Simulation summary

Formula; Symmetry; Functional; Result
Ba4CaBi2O2; P4/mmm; MS1; "cell volume V 295.6 Å³; number of atoms in the cell 9"
Be2ZnCdSe4; I-4; PET-OMAD-S (machine-learned potential); unit cell volume (16 atoms) 328.9 Å³
YGaO3; R32; r2SCAN meta-GGA; conventional cell volume (hexagonal axes, 30 atoms) 361.0 Å³
AgTaO3; R-3c; DFT (PBEsol); "volume of the conventional unit cell (hexagonal axes, Z = 6) 358.6 Å³; volume per atom 11.95 Å³"
Ba2Fe2O5; P1; r2SCAN meta-GGA; unit cell volume (27 atoms) 409.3 Å³
AgInPt3O8; R3m; MACE-MPA-0+D3(BJ) (machine-learned potential); unit cell volume (hexagonal axes, Z = 3) 502.7 Å³
Ga4NP2As; R3m; SevenNet-l3i5 (machine-learned potential); "unit cell volume (hexagonal axes, Z = 3) 457.6 Å³; volume per atom 19.07 Å³"
InSc2N3; Amm2; DFT (PBEsol); "unit cell volume 328.2 Å³; number of atoms in the cell 24; volume per atom 13.68 Å³"
Pt5Au; P4/mmm; MACE-MPA-0 (machine-learned potential); "unit-cell volume 96.52 Å³; number of atoms in the cell 6; volume per atom 16.09 Å³"
VRu3; P63/mmc; r2SCAN meta-GGA; "volume of the conventional unit cell 107.4 Å³; number of atoms in the cell 8; volume per atom 13.42 Å³"
GeSi3O8; P-4m2; rigid-ion Morse (force field); "unit cell volume 215.1 Å³; number of formula units Z 1; volume per atom 17.93 Å³"
α-PbO2; Pbcn; MACE-MPA-0 (machine-learned potential); "cell volume V 172.8 Å³; number of formula units Z 4; volume per atom 14.40 Å³"
orthorhombic YCrO3; -; r2SCAN+U; "unit cell volume 219.0 Å³; number of atoms in the cell 20"
Ba4SiP; P4/mmm; r2SCAN meta-GGA; "volume of the conventional unit cell 240.9 Å³; number of formula units Z 1"
CsTlIn2Br8; I-4; r2SCAN+rVV10; conventional cell volume (24 atoms) 893.0 Å³
LiMgAgSn; F-43m; DFT (PBEsol); "cell volume V 293.1 Å³; number of atoms in the cell 16"
Au8Zn2Sn; C2/m; SevenNet-l3i5 (machine-learned potential); "unit cell volume (Z = 2) 399.2 Å³; volume per atom 18.15 Å³"
MgCl2; P42/mnm; r2SCAN meta-GGA; "unit-cell volume 130.2 Å³; number of formula units Z 2; volume per atom 21.70 Å³"
HfV2Si2; Pbcm; DFT (PBE); "unit cell volume (20 atoms) 299.4 Å³; volume per atom 14.97 Å³"
SnGe3SSe3; R3m; DFT-LDA; cell volume (hexagonal axes, 24 atoms) 523.1 Å³
MoAlGe; P3212; optB88-vdW; "conventional cell volume (9 atoms) 137.2 Å³; volume per atom 15.24 Å³"
Rb2Pb2O3; R-3m; HSE06 hybrid DFT; "unit cell volume (hexagonal axes) 525.4 Å³; number of formula units Z 3; volume per atom 25.02 Å³"
Cr5Mn; C2/m; DFT (PBEsol); volume of the unit cell (12 atoms) 132.2 Å³
HfTiMnRh; P4mm; MS-PBEl; "unit cell volume 59.94 Å³; number of formula units Z 1"